DFT results

Sc₃CI₅ [P-1] was studied in r2SCAN+rVV10, where its energy above hull (E_hull) equals 0.0 meV/atom, its cohesive energy equals 4.37 eV/atom, its D_calc equals 4.80 g/cm^3 and its formation energy per atom including spin-orbit coupling equals -1.291 eV/atom.
Within r2SCAN shifted to the HSE06 gap, NaSr₂GaP₃ [C2/m] is found to have a refractive index along the b axis at 589 nm of 3.11, a 589 nm refractive index for polarization 20° off the c-axis of 3.11 and an index of refraction at 37° to the a-axis for a wavelength of 589 nm of 3.45.